formula  symmetry  method  result
Ti6Rh5Pt  Immm  r2SCAN  first-neighbor distance r(Ti–Rh) 2.67 Å; first-neighbor distance r(Ti–Pt) 2.73 Å
cubic Cs2AgGaCl6  Fm-3m  r²SCAN+rVV10  first-neighbor distance r(Ga–Cl) 2.39 Å; first-neighbor distance r(Ag–Cl) 2.70 Å; first-neighbor distance r(Cs–Cl) 3.60 Å
tetragonal Mg30ZnAlO32  P4/mmm  r2SCAN  first-neighbor distance r(Al–O) 1.87 Å; first-neighbor distance r(Mg–O) 2.02 Å; first-neighbor distance r(Zn–O) 2.19 Å
tetragonal Rb3ZnF7  P4/mbm  r2SCAN  first-neighbor distance r(Zn–F) 1.87 Å; first-neighbor distance r(Rb–F) 2.77 Å
Ba3SrMg3  Cmmm  r2SCAN  first-neighbor distance r(Sr–Mg) 3.57 Å; first-neighbor distance r(Ba–Mg) 3.67 Å
C10H11ClN3O4P  P-1  r²SCAN+rVV10  first-neighbor distance r(P–O) 1.47 Å; first-neighbor distance r(C–Cl) 1.74 Å
orthorhombic YMoGe  Pnma  r2SCAN  smallest molybdenum–molybdenum separation d_min 2.62 Å; first-neighbor distance r(Mo–Ge) 2.68 Å; first-neighbor distance r(Y–Ge) 2.90 Å
tetragonal LaPdBi2  I4/mmm  r²SCAN+rVV10  first-neighbor distance r(Pd–Bi) 2.79 Å; smallest bismuth–bismuth separation d_min 3.32 Å; first-neighbor distance r(La–Pd) 3.33 Å
cubic AlN  F-43m  r2SCAN  first-neighbor distance r(Al–N) 1.89 Å
tetragonal Sr2Zn3GaGe4  P-4m2  r2SCAN  first-neighbor distance r(Zn–Ge) 2.49 Å; first-neighbor distance r(Ga–Ge) 2.62 Å; first-neighbor distance r(Sr–Zn) 3.38 Å
MgNiPdSn  F-43m  r2SCAN  first-neighbor distance r(Mg–Pd) 2.73 Å; first-neighbor distance r(Ni–Sn) 2.73 Å
Ba2ZnIn3Al4  P-4m2  r2SCAN  first-neighbor distance r(In–Al) 2.76 Å; first-neighbor distance r(Zn–Al) 2.76 Å; first-neighbor distance r(Ba–Al) 3.60 Å